[r2SCAN meta-GGA] orthorhombic Te2SO7 (Pmn21): Frohlich parameter (hole) = 4.8, Frohlich parameter (electron) = 4.0